Computed values

formula & space group & method & cell volume [Å³] & number of atoms in the cell & volume per atom [Å³] \\
\hline
HgSe$_{3}$S$_{3}$ & P-1 & r2SCAN+rVV10 & 379.8 & 14 & 27.13 \\